Calculated properties

r2SCAN+rVV10 gives TlCu2OsCl8 (P-1, triclinic) an E above hull of 48 meV/atom, a cohesive energy of 3.28 eV per atom, a total density of states (TDOS) at EF of 0.18 per eV per atom, an unenhanced Sommerfeld coefficient γ of 5.0 mJ/(mol K²), a mass density of 4.61 g cm⁻³ and a formation energy with SOC of -0.790 eV per atom.
r²SCAN gives Ba3Au2Al2 (Immm, orthorhombic) an E above hull of 80 meV/atom, a cohesive energy of 3.41 eV per atom, a total density of states (TDOS) at EF of 0.64 per eV per atom, an unenhanced Sommerfeld coefficient γ of 10.57 mJ/(mol K²), a mass density of 6.28 g cm⁻³ and a formation energy with SOC of -0.544 eV per atom.
PBEsol+DMFT gives Pd2AuTe6 (P-31m, trigonal) a Sommerfeld parameter γ of 11.511 mJ/(mol K²).
r²SCAN gives Ir3Ge4 (C2/m, monoclinic) an E above hull of 53 meV/atom, a cohesive energy of 5.56 eV per atom, a total density of states (TDOS) at EF of 0.43 per eV per atom, an unenhanced Sommerfeld coefficient γ of 7.14 mJ/(mol K²), a mass density of 11.72 g cm⁻³ and a formation energy with SOC of -0.271 eV per atom.
GGA-PBEsol predicts that Si2S3O (C2, monoclinic) has a directionally averaged linear coefficient of thermal expansion (CTE) at 300 K of 9.531 10⁻⁶/K, a thermodynamic Grüneisen parameter γth at 300 K of 0.490, a heat capacity Cp at 300 K of 115.68 J/(mol K) and an entropy (298.15 K) of 127.74 J/(mol K).
r²SCAN gives AgAu3 (Cmmm) an E above hull of 13 meV/atom, a cohesive energy of 3.33 eV per atom, a total density of states (TDOS) at EF of 0.27 per eV per atom, an unenhanced Sommerfeld coefficient γ of 2.52 mJ/(mol K²), a mass density of 16.63 g cm⁻³ and a formation energy with SOC of -0.045 eV per atom.
r²SCAN predicts that K3CuF7 (P4/mbm, tetragonal) has an E above hull of 17 meV/atom, a cohesive energy of 3.48 eV per atom, a total density of states (TDOS) at EF of 0.61 per eV per atom, an unenhanced Sommerfeld coefficient γ of 15.8 mJ/(mol K²) and a mass density of 3.16 g cm⁻³.
PBEsol+DMFT gives VWGe4 (C2/m, monoclinic) a Sommerfeld parameter γ of 6.552 mJ/(mol K²).
r²SCAN predicts that Ti8Al4CN3 (P-3m1, trigonal) has an E above hull of 3 meV/atom, a cohesive energy of 5.78 eV per atom, a total density of states (TDOS) at EF of 0.45 per eV per atom, an unenhanced Sommerfeld coefficient γ of 17.0 mJ/(mol K²) and a mass density of 4.27 g cm⁻³.
PBEsol+DMFT predicts that Nb3B4 (Immm, orthorhombic) has a Sommerfeld parameter γ of 5.201 mJ/(mol K²).
r2SCAN+U predicts that Na3Co(CO3)(PO4) (P21) has an entropy of lattice vibrations at 50 K of 17 J/(mol K), an entropy of lattice vibrations at 100 K of 69 J/(mol K), an entropy of lattice vibrations at 200 K of 174 J/(mol K), an entropy of lattice vibrations at 298 K of 257 J/(mol K), an entropy of lattice vibrations at 600 K of 437 J/(mol K) and an entropy of lattice vibrations at 1000 K of 588 J/(mol K).
PBEsol+DMFT predicts that Ti3Si5 (P-62m, hexagonal) has a Sommerfeld parameter γ of 11.024 mJ/(mol K²).
r²SCAN gives YSn2Ge (P4/mmm) an E above hull of 150 meV/atom, a cohesive energy of 3.99 eV per atom, a total density of states (TDOS) at EF of 0.49 per eV per atom, an unenhanced Sommerfeld coefficient γ of 4.64 mJ/(mol K²), a mass density of 6.93 g cm⁻³ and a formation energy with SOC of -0.359 eV per atom.
r2SCAN+rVV10 predicts that SrLaRh (P3m1, trigonal) has an E above hull of 129 meV/atom, a cohesive energy of 4.39 eV per atom, a total density of states (TDOS) at EF of 0.37 per eV per atom, an unenhanced Sommerfeld coefficient γ of 2.64 mJ/(mol K²) and a mass density of 5.25 g cm⁻³.
r²SCAN predicts that Ag2InGa (R-3m, rhombohedral) has an E above hull of 90 meV/atom, a cohesive energy of 2.70 eV per atom, a total density of states (TDOS) at EF of 0.33 per eV per atom, an unenhanced Sommerfeld coefficient γ of 3.16 mJ/(mol K²) and a mass density of 8.77 g cm⁻³.
PET-OMAD-S (machine-learned potential) gives HfPtSi (P-62m) a lowest optical-branch frequency at the BZ center (negative for an imaginary mode) of 65.82 1/cm, a directionally averaged linear coefficient of thermal expansion (CTE) at 300 K of 8.653 10⁻⁶/K, a thermodynamic Grüneisen parameter γth at 300 K of 1.964, a heat capacity Cp at 300 K of 70.05 J/(mol K) and an entropy (298.15 K) of 102.66 J/(mol K).